According to r²SCAN+rVV10, monoclinic Cd2SrCs2Te4 (C2/m) has a r.m.s. amplitude of vibration of cadmium parallel to the a axis at 298 K of 0.135 Å, a √⟨u_b²⟩ of Cd at 298 K of 0.136 Å, an rms displacement of Cd along c at 298 K of 0.161 Å, a r.m.s. amplitude of vibration of tellurium parallel to the a axis at 298 K of 0.132 Å, a √⟨u_b²⟩ of Te at 298 K of 0.126 Å and an rms displacement of Te along c at 298 K of 0.132 Å. According to DFT (LDA), orthorhombic Mo2U (Cmcm) has a DOS near EF (about ±0.4 eV) of 1.839 states/eV per atom. According to DFT (r2SCAN), W3Mo (Fm-3m) has an enthalpy of formation of 0.00 eV per atom. At the r²SCAN with HSE06 band edges level, Zr2Si/AlN(10-10) (remark: this method failed its lab check) shows an n-type Schottky barrier height of 2.40 eV and a p-type Schottky barrier height of 3.20 eV. At the DFT (r2SCAN) level, cubic AuEuCaAs (F-43m) shows a theoretical energy band gap of 0.00 eV. According to DFT-PBEsol, tetragonal WCs2OCl5 (I4mm) has an atomic volume of 28.7 Å³/atom. According to DFT (r2SCAN), monoclinic TaTi2ZrN4 (P2/m) has an enthalpy of formation of -1.69 eV per atom. According to DFT (r2SCAN), hexagonal Pt2Fe (P-62m) has a Fe-site μ_spin magnitude (incl. SOC) of 3.36 Bohr magnetons, a Pt-site μ_spin magnitude (incl. SOC) of 0.35 Bohr magnetons and a net μ_spin (SOC) of 3.95 μB per formula unit. According to DFT (r2SCAN), TiMn3Rh4 (P4/mmm) has a magnetization M of 0.00 Bohr magnetons per atom. According to DFT-PBEsol, tetragonal NiFe3Mn4 (I4/mmm) has a DOS near EF (about ±0.2 eV) of 1.225 states/eV per atom, a spin polarization near the Fermi level of 51.95 %, a maximum spin magnetic moment on a single atom of 2.276 Bohr magnetons, a spin-orbit-induced magnetic anisotropy energy (positive for an easy axis) of -0.011 meV/atom, a K_MCA (> 0 for an easy axis) of -0.163 MJ/m³ and an orbital magnetic moment of the most magnetic element of 0.014 Bohr magnetons. According to r²SCAN + SOC, electrons in C6H8Cl2N2O2Zn (Pc) (remark: The electrons are so heavy that they may hop rather than move in bands, which the calculation assumes) has a S (300 K, doping 1e+18 cm⁻³) of -719 μV K⁻¹, a S (300 K, doping 1e+19 cm⁻³) of -521 μV K⁻¹, a S (300 K, doping 1e+20 cm⁻³) of -322 μV K⁻¹ and a S (300 K, doping 1e+21 cm⁻³) of -124 μV K⁻¹. According to r²SCAN+rVV10, monoclinic PdBiLaS5 (P21/c) has an enthalpy of formation of -0.94 eV per atom.